Formula & Space group & Theory & Double refraction & Refractive index \\
\hline
barium azide & P21/m & HSE06, of the electrons alone, at long wavelengths & 0.308 & 1.685 \\
KNaCl2 & P4/mmm & r2SCAN, of the electrons alone, at long wavelengths & 0.001 & 1.529 \\